Calculated properties

DFT-r2SCAN predicts that tetragonal Cu2Mo3 (space group I4/mmm, no. 139) has an average DOS within approximately ±0.2 eV of the Fermi level of 0.827 states/eV per atom. DFT-r2SCAN predicts that type-I clathrate Ba4Si23 (110) (BaSi-terminated, with Si beneath) has a workfunction of 3.0 eV. r2SCAN with HSE06 band edges predicts that Vac_Si in 4H-carborundum (space group P6_3mc, no. 186) (site at 0 0 0, multiplicity 2, Wyckoff letter a) has a zero-phonon line for electron capture in charge state +2 of 1.72 eV, a structural relaxation energy after a defect of charge +2 captures an electron of 0.36 eV, a ⟨ħω⟩ (e⁻ capture, initial q = +2) of 91 meV and an E_em (radiative e⁻ capture, initial charge +2) of 1.36 eV. DFT-r2SCAN gives cubic N4SiTa3 (space group Pm-3m, no. 221) a perceptual lightness L* of 87, an a* value of 1, a CIELAB yellow-blue coordinate b* of 6 and a chroma (C*_ab) of 6. r2SCAN+rVV10 gives Cu (001) deposited on Al-terminated Ti3AlC2 (0001) an interfacial cleavage energy of 3.41 J m-2, a work of adhesion (capped at twice the metal surface energy) of 3.41 J m-2, an equilibrium wetting angle θ_eq of 47 degrees and an interface spacing of 1.86 Å. perturbation theory (r2SCAN) predicts that sulvanite-type copper tantalum telluride (temperature: 600, bands: hse06, carriers: electrons, doping: 19) has a high-frequency dielectric constant ε_∞ used in the AMSET calculation of 8.9. DFT-r2SCAN gives orthorhombic ordered W0.25Mo0.75Re (space group Pmm2, no. 25) a formation energy from the elements of 0.0 eV per atom. DFT-HSE06 predicts that trigonal NiRh2Ru7 (space group P3m1, no. 156) (under biaxial strain of -4.5% in the (0001) plane) has a theoretical bandgap energy of 0.0 eV. DFT-r2SCAN gives tetragonal AsLa5Si2 (space group I4/mcm, no. 140) a shear modulus of 27.1 GPa, a Young's modulus of elasticity of 69.8 GPa, a ν of 0.29, a calculated density of 6.06 g/cm³, a bulk modulus B of 52.8 GPa and a universal elastic anisotropy index of 0.39. DFT-r2SCAN predicts that rhombohedral O6ScY3 (21-34) (space group R-3, no. 148) has a γ_surf of 1.4 J m-2. DFT-r2SCAN predicts that monoclinic N4PmSmY2 (space group P2/m, no. 10) has a m_e* (9° from [101]) of 0.19 m₀ and an electron effective mass perpendicular to that direction of 0.18 m₀. r2SCAN+U predicts that SrCoRuO5 (space group P21/c) has a bulk modulus B_0 of 101 GPa. DFT-r2SCAN predicts that orthorhombic HfIr6Sc5 (space group Immm, no. 71) has an ω_p of 5.09 eV, a r.m.s. Fermi speed of 5.78 ×10⁵ m/s, a product of electrical resistivity ρ and carrier mean free path λ of 12.2 ×10⁻¹⁶ Ω m², a lowest Drude plasma frequency of 2.92 eV, a maximum plasma frequency of 5.92 eV and a product of bulk resistivity and mean free path (ρ_0λ) along the optimal axis of 8.95 ×10⁻¹⁶ Ω m². DFT-r2SCAN gives orthorhombic GaGePt2 (space group Pmmn, no. 59) a formation energy from the elements of -0.6 eV per atom. DFT-r2SCAN predicts that Cl_O in amorphous O-La (40 at.% La, balance O) (site-averaged, E_F at the VBM, chemical potentials referenced to molecular Cl2 and O2) (remark: the same calculation in HSE06 failed its lab check; a learned potential made the glass) has a ΔE_f (charge state +1) of -0.80 eV, a ΔE_f (charge state 0) of 2.53 eV and a ΔE_f (charge state -1) of 6.13 eV. r2SCAN+rVV10 with HSE06 band edges gives a trigonal TiTe2 (0001)/trigonal CaMg2Bi2 (0001) Schottky contact (remark: this method failed a lab check: a barrier's change between two metals on one substrate) a Schottky barrier Φ_n of 1.21 eV. r2SCAN+SOC gives valence-band holes in beta-barium metaphosphate (remark: The holes are so heavy that they may hop rather than move in bands, which the calculation assumes) a Seebeck coefficient at room temperature and a carrier concentration of 1e+18 cm⁻³ of 741 μV/K, a Seebeck coefficient at room temperature and a carrier concentration of 1e+19 cm⁻³ of 542 μV/K, a Seebeck coefficient at room temperature and a carrier concentration of 1e+20 cm⁻³ of 346 μV/K and a Seebeck coefficient at room temperature and a carrier concentration of 1e+21 cm⁻³ of 160 μV/K. DFT (LDA) predicts that tetragonal MgMoSc (space group P4/nmm, no. 129) has a Wulff-averaged surface energy of 1.23 J m-2, a proportion of the equilibrium particle surface occupied by the dominant facet type of 46 %, a flatness of the equilibrium crystal shape of 1.94, an elongation of the equilibrium crystal habit of 1, a degree of sphericity of the equilibrium crystal habit of 0.85 and a formation energy of a 5 nm nanoparticle of 0.151 eV per atom. r2SCAN+rVV10 gives triclinic C14H10FNO2 (space group P-1, no. 2) a N 2p orbital occupancy per atom of 3.7, a DOS-weighted average of E − E_VBM over occupied N 2p states of -5.57 eV, a F 2p orbital occupancy per atom of 5.3 and a DOS-weighted average of E − E_VBM over occupied F 2p states of -6.35 eV. r2SCAN+rVV10 predicts that C6H6ClCuNO3 (space group P-1) has a bulk modulus B_0 of 28 GPa. py-sc-fermi, on r2SCAN+rVV10's energies with HSE06's band edges gives tetragonal AgAlMg2Se4 (space group I-42m, no. 121) (remark: or more) an E_F − E_VBM (T = 700 K) of 1.48 eV. r2SCAN+rVV10 and r2SCAN predicts that monoclinic AgGaMgSe3 (space group Cm, no. 8) has a dominant Raman mode frequency of 144 cm-1, an area % of the strongest Raman peak of 20, a Raman efficiency of the strongest peak of 1100 ×10⁻⁹ per cm per sr, a total Raman scattering efficiency of 5200 ×10⁻⁹ per cm per sr and an isotropic average of the electronic dielectric tensor of 6.31. DFT-r2SCAN predicts that orthorhombic Co4Si4TaZr (space group Cmmm, no. 65) has a lowest optical phonon frequency at Γ (imaginary shown as negative) of 103.4 cm-1. MACE-MPA-0 (machine-learned potential) gives rhombohedral Ag4Ru (space group R-3m, no. 166) a cell volume per atom of 17 Å³ per atom.